- CaMgAsI in R-3m, #166: r2SCAN+rVV10 E_hull 5 meV/atom, crystal binding energy relative to isolated atoms 3.53 eV/atom, theoretical density 3.78 g/cm³, formation energy with SOC -1.391 eV/atom
- BaRh2Zn in R-3m, #166: PBEsol volume per atom 22.9 Å³/atom
- Tl3Np2PuSe6 in C2/m: r2SCAN+rVV10 avg. Bader charge (Tl) 0.56 e, avg. Bader charge (Np) 1.78 e, avg. Bader charge (Pu) 1.69 e, avg. Bader charge (Se) -1.15 e
- CmAg5 in F-43m: r²SCAN ΔHf -0.12 eV/atom
- C8H4Br6 in C2/c, #15: r2SCAN+rVV10 bulk modulus B0 12 GPa
- CoTeSe in P3m1, #156: r2SCAN+rVV10 Fermi-level DOS projected onto Co 3d orbitals (per eV per Co atom) 0.58, Fermi-level DOS projected onto Te 5s orbitals (per eV per Te atom) 0.013, Fermi-level DOS projected onto Te 5p orbitals (per eV per Te atom) 0.37, Fermi-level DOS projected onto Se 4p orbitals (per eV per Se atom) 0.42
- Ca2BiF in P2_1/c, #14, free carriers (electrons): r2SCAN + SOC (remark: The undoped crystal's own electrons and holes change the coefficient by 10 μV/K or more up to 10¹⁸ per cm³ at 900 K, and the second set's often at heavier doping and lower temperature too. Those values hang on the gap, and on giving electrons and holes the same relaxation time. r2SCAN usually makes a gap too narrow) S at carrier concentration 1e+18 cm⁻³ and T = 300 K -466 uV/K, S at carrier concentration 1e+19 cm⁻³ and T = 300 K -274 uV/K, S at carrier concentration 1e+20 cm⁻³ and T = 300 K -121 uV/K, S at carrier concentration 1e+21 cm⁻³ and T = 300 K -57 uV/K
- Hf2GeSb in P6_3/mmc, #194: r²SCAN density of states at the Fermi level 0.52 per eV per atom